When YScCu2O2Te2 (P4mm) is calculated with hybrid DFT (HSE06), the formation energy per atom is -1.93 eV atom⁻¹.

We ran DFT (r2SCAN) on CaTiAs<sub>2</sub> (R-3m, #166) and found that its formation energy per atom is -1.19 eV atom⁻¹.

When Nb<sub>5</sub>Cu (Cmmm, #65) is calculated with MACE-MPA-0 (machine-learned potential), the formation energy per atom is 0.04 eV atom⁻¹.

When Au<sub>2</sub>Ga (Fm-3m, #225) is calculated with PET-OMat-S (machine-learned potential), the formation energy per atom is -0.14 eV atom⁻¹.

We ran r²SCAN+rVV10 on ZrSbAs (Pnnm, #58) and found that its formation energy per atom is -0.79 eV atom⁻¹.

We ran DFT (r2SCAN) on GaAlTeO<sub>6</sub> (P4<sub>2</sub>nm, #102) and found that its formation energy per atom is -2.02 eV atom⁻¹.

When Nb2CoIr (Pmn21) is calculated with DFT (PBEsol), the formation energy per atom is -0.33 eV atom⁻¹.

When DyNiIn2 (Cmcm) is calculated with DFT (r2SCAN), the formation energy per atom is -0.54 eV atom⁻¹.

We ran r²SCAN+rVV10 on C<sub>14</sub>H<sub>14</sub>Br<sub>4</sub>Hg<sub>2</sub>S<sub>2</sub> (C2/c, #15) and found that its formation energy per atom is -0.10 eV atom⁻¹.

When NaLiPbGeBr3Cl3 (R3) (1 + 1 superlattice) is calculated with PET-OMat-S (machine-learned potential), the formation energy per atom is -1.34 eV atom⁻¹.

When Li<sub>3</sub>CeY<sub>2</sub>S<sub>6</sub> (C2/m, #12) is calculated with DFT (r2SCAN), the formation energy per atom is -2.10 eV atom⁻¹.

When alpha-SnS is calculated with DFT-LDA, the formation energy per atom is -0.50 eV atom⁻¹. In the lab, it shows a formation enthalpy of -105 kJ/mol, or -0.544 eV/atom.

We ran DFT (r2SCAN) on Hg<sub>3</sub>BeS<sub>4</sub> (I-42m, #121) and found that its formation energy per atom is -0.44 eV atom⁻¹.

When Ge<sub>5</sub>SnS<sub>5</sub>Te (P3m1, #156) is calculated with DFT (PBEsol), the formation energy per atom is -0.20 eV atom⁻¹.

When Ti<sub>2</sub>NbCu (Fm-3m, #225) is calculated with DFT (PBEsol), the formation energy per atom is 0.00 eV atom⁻¹.

We ran r²SCAN+U on K<sub>4</sub>NaNp<sub>3</sub>O<sub>8</sub> (R-3m, #166) and found that its formation energy per atom is -2.64 eV atom⁻¹.